crystal & space group & system & theory & remark & result \\
\hline
B4 MgSe & - & substitutional As impurity at the Se site (As_Se) & hybrid DFT (HSE06) & further charges may be stable & transition level above valence band (+3/+1) 0.51 eV; transition level below conduction band (+3/+1) 3.18 eV; transition level above valence band (+1/0) 0.94 eV; transition level below conduction band (+1/0) 2.75 eV; transition level above valence band (0/-1) 1.56 eV; transition level below conduction band (0/-1) 2.13 eV \\
BaPdTe & I41md & I on Te's site & r2SCAN+rVV10 with HSE06 band edges & - & transition level above valence band (+1/0) 1.07 eV; transition level below conduction band (+1/0) 0.01 eV \\
lithium magnesium bromide Li2MgBr4 & Cmmm & substitutional Mn impurity at the Mg site (Mn_Mg) & r2SCAN with HSE06 band edges & - & transition level above valence band (+2/+1) 0.49 eV; transition level below conduction band (+2/+1) 5.31 eV; transition level above valence band (+1/0) 1.12 eV; transition level below conduction band (+1/0) 4.69 eV; transition level above valence band (0/-1) 5.77 eV; transition level below conduction band (0/-1) 0.04 eV \\
CuN2P & I-42d & substitutional O impurity at the N site (O_N) & r2SCAN with HSE06 band edges & - & transition level above valence band (+1/-1) 2.12 eV; transition level below conduction band (+1/-1) 1.17 eV \\